At the r2SCAN with spin–orbit coupling level, hole transport in rhombohedral Ba6AsP3 (R3, #146) (remark: The undoped crystal's own electrons and holes change the coefficient by 10 μV/K or more up to 10¹⁸ per cm³ at 900 K, and the second set's often at heavier doping and lower temperature too. Those values hang on the gap, and on giving electrons and holes the same relaxation time. r2SCAN usually makes a gap too narrow. HSE06 gives these bands a gap of 1.43 eV) shows a Seebeck coefficient (1e+18 cm⁻³ doping, 900 K) of 449 uV/K, a Seebeck coefficient (1e+19 cm⁻³ doping, 900 K) of 610 uV/K, a Seebeck coefficient (1e+20 cm⁻³ doping, 900 K) of 416 uV/K and a Seebeck coefficient (1e+21 cm⁻³ doping, 900 K) of 220 uV/K.